{"compound": "AsSe2", "space_group": "No. 5", "method": "r2SCAN+rVV10", "linear pressure coefficient of Eg [meV/GPa]": -69.7, "calculated band-gap deformation potential dE_g/d ln V [eV]": 0.99, "calculated derivative of the smallest direct gap with respect to ln V [eV]": 3.48, "bulk modulus under hydrostatic loading [GPa]": 14.2}
{"compound": "Er2EuS4", "space_group": "No. 62", "method": "r2SCAN meta-GGA", "remark": "4f levels left out; 4f moments left out", "linear pressure coefficient of Eg [meV/GPa]": -22.9, "calculated band-gap deformation potential dE_g/d ln V [eV]": 1.48, "calculated derivative of the smallest direct gap with respect to ln V [eV]": 1.48, "logarithmic volume derivative of the magnetic moment": 0.03, "bulk modulus under hydrostatic loading [GPa]": 64.8}
{"compound": "Y2BaSi3O10", "space_group": "No. 11", "method": "r2SCAN meta-GGA", "linear pressure coefficient of Eg [meV/GPa]": 56.2, "calculated band-gap deformation potential dE_g/d ln V [eV]": -5.48, "calculated derivative of the smallest direct gap with respect to ln V [eV]": -5.43, "bulk modulus under hydrostatic loading [GPa]": 97.6}
{"compound": "GaGeO3", "space_group": "No. 162", "method": "r2SCAN meta-GGA", "linear pressure coefficient of Eg [meV/GPa]": 80.1, "calculated band-gap deformation potential dE_g/d ln V [eV]": -10.7, "calculated derivative of the smallest direct gap with respect to ln V [eV]": -11.8, "bulk modulus under hydrostatic loading [GPa]": 133}
{"compound": "C8H6FNO", "space_group": "No. 4", "method": "r2SCAN+rVV10", "linear pressure coefficient of Eg [meV/GPa]": -188, "calculated band-gap deformation potential dE_g/d ln V [eV]": 2.34, "calculated derivative of the smallest direct gap with respect to ln V [eV]": 2.33, "bulk modulus under hydrostatic loading [GPa]": 12.5}
{"compound": "SnBi12O20", "space_group": "No. 197", "method": "r2SCAN meta-GGA", "linear pressure coefficient of Eg [meV/GPa]": -44.5, "calculated band-gap deformation potential dE_g/d ln V [eV]": 2.69, "calculated derivative of the smallest direct gap with respect to ln V [eV]": 1.59, "bulk modulus under hydrostatic loading [GPa]": 60.5}
{"compound": "Nb3Ba7O15", "space_group": "No. 1", "method": "r2SCAN meta-GGA", "linear pressure coefficient of Eg [meV/GPa]": 3.4, "calculated band-gap deformation potential dE_g/d ln V [eV]": -0.26, "calculated derivative of the smallest direct gap with respect to ln V [eV]": 0.14, "bulk modulus under hydrostatic loading [GPa]": 76.9}
{"compound": "VAlY3S7", "space_group": "No. 173", "method": "r2SCAN meta-GGA", "linear pressure coefficient of Eg [meV/GPa]": -1.0, "calculated band-gap deformation potential dE_g/d ln V [eV]": 0.07, "calculated derivative of the smallest direct gap with respect to ln V [eV]": 0.21, "logarithmic volume derivative of the magnetic moment": 0.20, "bulk modulus under hydrostatic loading [GPa]": 65.5}
{"compound": "LaYS2F2", "space_group": "P4mm", "method": "r2SCAN meta-GGA", "linear pressure coefficient of Eg [meV/GPa]": -22.7, "calculated band-gap deformation potential dE_g/d ln V [eV]": 2.39, "calculated derivative of the smallest direct gap with respect to ln V [eV]": 2.39, "bulk modulus under hydrostatic loading [GPa]": 105}
{"compound": "Bi2Ba4O", "space_group": "No. 107", "method": "r2SCAN+rVV10", "linear pressure coefficient of Eg [meV/GPa]": -53.8, "calculated band-gap deformation potential dE_g/d ln V [eV]": 1.82, "calculated derivative of the smallest direct gap with respect to ln V [eV]": 1.82, "bulk modulus under hydrostatic loading [GPa]": 33.9}
{"compound": "BaCr2Se4O12", "space_group": "No. 2", "method": "r2SCAN+U", "linear pressure coefficient of Eg [meV/GPa]": 17.2, "calculated band-gap deformation potential dE_g/d ln V [eV]": -0.89, "calculated derivative of the smallest direct gap with respect to ln V [eV]": -1.59, "logarithmic volume derivative of the magnetic moment": 0.07, "bulk modulus under hydrostatic loading [GPa]": 52.1}
{"compound": "MnK2P2S6", "space_group": "No. 14", "method": "r2SCAN+rVV10", "linear pressure coefficient of Eg [meV/GPa]": -122, "calculated band-gap deformation potential dE_g/d ln V [eV]": 2.44, "calculated derivative of the smallest direct gap with respect to ln V [eV]": 2.20, "logarithmic volume derivative of the magnetic moment": 0.02, "bulk modulus under hydrostatic loading [GPa]": 19.9}
{"compound": "AlInO3", "space_group": "No. 148", "method": "r2SCAN meta-GGA", "linear pressure coefficient of Eg [meV/GPa]": 38.3, "calculated band-gap deformation potential dE_g/d ln V [eV]": -8.01, "calculated derivative of the smallest direct gap with respect to ln V [eV]": -8.06, "bulk modulus under hydrostatic loading [GPa]": 209}
{"compound": "CsTi2Cl7", "space_group": "P2/c", "method": "r2SCAN+U+rVV10", "linear pressure coefficient of Eg [meV/GPa]": -15.9, "calculated band-gap deformation potential dE_g/d ln V [eV]": 0.32, "calculated derivative of the smallest direct gap with respect to ln V [eV]": 0.47, "logarithmic volume derivative of the magnetic moment": 0.07, "bulk modulus under hydrostatic loading [GPa]": 20.4}
{"compound": "C8H6Br2Cl2CuN4", "space_group": "No. 14", "method": "r2SCAN+rVV10", "linear pressure coefficient of Eg [meV/GPa]": -73.5, "calculated band-gap deformation potential dE_g/d ln V [eV]": 1.04, "calculated derivative of the smallest direct gap with respect to ln V [eV]": 1.19, "logarithmic volume derivative of the magnetic moment": 0.11, "bulk modulus under hydrostatic loading [GPa]": 14.1}
{"compound": "Cu2SrF11", "space_group": "No. 140", "method": "r2SCAN meta-GGA", "linear pressure coefficient of Eg [meV/GPa]": -3.5, "calculated band-gap deformation potential dE_g/d ln V [eV]": 0.10, "calculated derivative of the smallest direct gap with respect to ln V [eV]": 0.08, "logarithmic volume derivative of the magnetic moment": -1.14, "bulk modulus under hydrostatic loading [GPa]": 27.5}
{"compound": "PdGeS3", "space_group": "No. 36", "method": "r2SCAN+rVV10", "linear pressure coefficient of Eg [meV/GPa]": -173, "calculated band-gap deformation potential dE_g/d ln V [eV]": 3.93, "calculated derivative of the smallest direct gap with respect to ln V [eV]": 3.71, "bulk modulus under hydrostatic loading [GPa]": 22.7}
{"compound": "Fe2Ag2Sr3O5Se2", "space_group": "No. 139", "method": "r2SCAN meta-GGA", "linear pressure coefficient of Eg [meV/GPa]": 51.2, "calculated band-gap deformation potential dE_g/d ln V [eV]": -4.55, "calculated derivative of the smallest direct gap with respect to ln V [eV]": -4.65, "logarithmic volume derivative of the magnetic moment": 0.09, "bulk modulus under hydrostatic loading [GPa]": 88.9}
{"compound": "Cd4HgTe5", "space_group": "No. 160", "method": "r2SCAN+rVV10", "linear pressure coefficient of Eg [meV/GPa]": 61.3, "calculated band-gap deformation potential dE_g/d ln V [eV]": -2.63, "calculated derivative of the smallest direct gap with respect to ln V [eV]": -2.63, "bulk modulus under hydrostatic loading [GPa]": 42.9}
{"compound": "Au2Ba5O8", "space_group": "No. 139", "method": "r2SCAN meta-GGA", "linear pressure coefficient of Eg [meV/GPa]": -5.0, "calculated band-gap deformation potential dE_g/d ln V [eV]": 0.44, "calculated derivative of the smallest direct gap with respect to ln V [eV]": 0.44, "bulk modulus under hydrostatic loading [GPa]": 89.0}
{"compound": "CsSF5", "space_group": "No. 11", "method": "r2SCAN meta-GGA", "linear pressure coefficient of Eg [meV/GPa]": -24.3, "calculated band-gap deformation potential dE_g/d ln V [eV]": 0.28, "calculated derivative of the smallest direct gap with respect to ln V [eV]": 0.43, "bulk modulus under hydrostatic loading [GPa]": 11.7}
{"compound": "Li2VO2(PO4)", "space_group": "Pna21", "method": "r2SCAN meta-GGA", "linear pressure coefficient of Eg [meV/GPa]": 8.9, "calculated band-gap deformation potential dE_g/d ln V [eV]": -0.60, "calculated derivative of the smallest direct gap with respect to ln V [eV]": -1.09, "bulk modulus under hydrostatic loading [GPa]": 67.5}
{"compound": "VO3", "space_group": "C2/m", "method": "r2SCAN+rVV10", "linear pressure coefficient of Eg [meV/GPa]": 103, "calculated band-gap deformation potential dE_g/d ln V [eV]": -1.28, "calculated derivative of the smallest direct gap with respect to ln V [eV]": -1.22, "logarithmic volume derivative of the magnetic moment": 0.01, "bulk modulus under hydrostatic loading [GPa]": 12.4}
{"compound": "Sn3MnS6", "space_group": "No. 11", "method": "r2SCAN meta-GGA", "linear pressure coefficient of Eg [meV/GPa]": 25.4, "calculated band-gap deformation potential dE_g/d ln V [eV]": -1.03, "logarithmic volume derivative of the magnetic moment": 0.07, "bulk modulus under hydrostatic loading [GPa]": 40.6}
{"compound": "BaSi2P2", "space_group": "P42mc", "method": "r2SCAN meta-GGA", "linear pressure coefficient of Eg [meV/GPa]": -27.5, "calculated band-gap deformation potential dE_g/d ln V [eV]": 1.71, "calculated derivative of the smallest direct gap with respect to ln V [eV]": 1.90, "bulk modulus under hydrostatic loading [GPa]": 62.0}
{"compound": "CrSr2BaF8", "space_group": "No. 2", "method": "r2SCAN+U", "linear pressure coefficient of Eg [meV/GPa]": -69.0, "calculated band-gap deformation potential dE_g/d ln V [eV]": 3.40, "calculated derivative of the smallest direct gap with respect to ln V [eV]": 3.32, "logarithmic volume derivative of the magnetic moment": 0.03, "bulk modulus under hydrostatic loading [GPa]": 49.2}
{"compound": "layered double perovskite SnCuLa2O6", "method": "r2SCAN meta-GGA", "linear pressure coefficient of Eg [meV/GPa]": -9.8, "calculated band-gap deformation potential dE_g/d ln V [eV]": 1.45, "calculated derivative of the smallest direct gap with respect to ln V [eV]": 1.35, "logarithmic volume derivative of the magnetic moment": 0.36, "bulk modulus under hydrostatic loading [GPa]": 147}
{"compound": "Al3InN4", "space_group": "No. 8", "method": "r2SCAN meta-GGA", "linear pressure coefficient of Eg [meV/GPa]": 27.3, "calculated band-gap deformation potential dE_g/d ln V [eV]": -5.16, "calculated derivative of the smallest direct gap with respect to ln V [eV]": -5.16, "bulk modulus under hydrostatic loading [GPa]": 189}
{"compound": "Cr2PdAg2O6", "space_group": "No. 12", "method": "r2SCAN+U", "linear pressure coefficient of Eg [meV/GPa]": -3.9, "calculated band-gap deformation potential dE_g/d ln V [eV]": 0.47, "calculated derivative of the smallest direct gap with respect to ln V [eV]": -1.28, "logarithmic volume derivative of the magnetic moment": 0.18, "bulk modulus under hydrostatic loading [GPa]": 121}
{"compound": "CuEr2B4O10", "space_group": "No. 14", "method": "r2SCAN meta-GGA", "remark": "4f levels left out; 4f moments left out", "linear pressure coefficient of Eg [meV/GPa]": -7.2, "calculated band-gap deformation potential dE_g/d ln V [eV]": 1.49, "calculated derivative of the smallest direct gap with respect to ln V [eV]": 1.30, "logarithmic volume derivative of the magnetic moment": 0.10, "bulk modulus under hydrostatic loading [GPa]": 208}
{"compound": "C3H10Cu2N14", "space_group": "No. 2", "method": "r2SCAN+rVV10", "linear pressure coefficient of Eg [meV/GPa]": -2.1, "calculated band-gap deformation potential dE_g/d ln V [eV]": 0.04, "calculated derivative of the smallest direct gap with respect to ln V [eV]": 0.02, "logarithmic volume derivative of the magnetic moment": 0.05, "bulk modulus under hydrostatic loading [GPa]": 17.7}
{"compound": "orthorhombic ZnCu2SiSe4", "method": "r2SCAN meta-GGA", "linear pressure coefficient of Eg [meV/GPa]": 61.9, "calculated band-gap deformation potential dE_g/d ln V [eV]": -4.36, "calculated derivative of the smallest direct gap with respect to ln V [eV]": -4.36, "bulk modulus under hydrostatic loading [GPa]": 70.5}